compound & space group & system & observed & theory & remark & result \\
\hline
BaSe & Pm-3m & - & BaSe (Fm-3m): zone-centre LO phonon 156 cm⁻¹ & r2SCAN+rVV10 & - & frequency of the highest phonon mode 171 1/cm; highest Γ-point LO phonon wavenumber 171 1/cm; first moment of the normalized phonon density of states 91 1/cm; Debye temp. (from avg. phonon frequency) 175 K; widest phononic band gap 0 1/cm; energy of zero-point lattice vibrations 16.9 meV/atom \\
Ta₂VCo₉ & P4/mmm, No. 123 & - & - & r2SCAN & - & C_abs/V of a small sphere in water (400–700 nm) 6.7 μm²/μm³; C_abs/V of a small sphere in water (700–1350 nm) 2.2 μm²/μm³ \\
Sc₁₃Mg₂ & P1̄, No. 2 & - & - & r2SCAN & - & V/N 24.6 A^3/atom \\
double perovskite Cs₂NaBiCl₆ & - & - & - & r2SCAN+SOC & - & SOC-induced valence-band spin splitting 0.00 meV; valence-band spin-splitting constant 0.00 eV Å; conduction-electron spin splitting 0.00 meV; linear spin-splitting coefficient of the conduction band 0.00 eV Å \\
Ti₃CrRh₂ & P4/mmm, No. 123 & - & - & r2SCAN & - & resistivity × MFP, worst axis 24.0 ×10⁻¹⁶ Ω m²; spin polarization P of the electric current -9 % \\
Hf₂Zr₃NbN₆ & C2/m, No. 12 & - & - & r2SCAN & - & real part of the dielectric function at 633 nm -18; imaginary part of the relative permittivity at 633 nm 7.3 \\
LaIrZn₂ & Cmcm, No. 63 & - & - & r2SCAN & - & interband imaginary permittivity ε″ at 3 eV 16; interband imaginary permittivity ε″ at 5 eV 6.8 \\
ScSn2 & Cmmm & - & - & r2SCAN & - & E_form -0.43 eV atom⁻¹ \\
MgInON & Pca2₁, No. 29 & - & - & r2SCAN & - & highest principal lattice thermal conductivity (LTC) at room temperature from an r2SCAN phonon BTE calculation 34.21 W/(m K) \\
Ag₄Sn & C2/m, No. 12 & (100) biaxial strain, ε = +3.6% & - & PBEsol+D3(BJ) & - & density of states within about 0.2 eV of the Fermi energy 0.271 states/eV per atom \\
Mg₃Ag₁₂Al & P4/mmm, No. 123 & - & - & r2SCAN & - & mean Mg Bader volume 6.2 Å³; mean Ag Bader volume 20.5 Å³; mean Al Bader volume 12.2 Å³ \\
AcScO₂S & P4mm, No. 99 & - & - & r2SCAN shifted to the HSE06 gap & - & refractive index in the long-wavelength limit 2.11; high-frequency relative permittivity 4.43; index of refraction at 589 nm 2.16; birefringence Δn at long wavelengths 0.023; refractive-index anisotropy at 589 nm 0.035; V-number 27 \\
CuAlCr4Te8 & F-43m & - & - & r2SCAN+rVV10 & - & size of the spin moment per chromium atom with spin-orbit interaction included 3.14 μ_B \\
TiSn3S8 & R-3m & neutral Sn interstitial, 24-atom cell, from the pure elements & - & optB88-vdW & doubtful: it includes the strain energy of another functional's geometry & E_f -0.67 eV \\
Sr₂TiNbO₆ & Fm3̄m, No. 225 & - & - & PET-OMat-S (machine-learned potential) & - & polycrystalline longitudinal elastic wave velocity vl 7.346 km s⁻¹; transverse wave speed cT in a polycrystalline solid 4.101 km s⁻¹; θD from the mean sound velocity 578.3 K \\
KPbPuCl₆ & P4₂nm, No. 102 & - & - & r2SCAN+U & - & size of the spin moment per plutonium atom with spin-orbit interaction included 4.56 μ_B; total spin mag. moment incl. SO coupling 4.85 μB per formula unit \\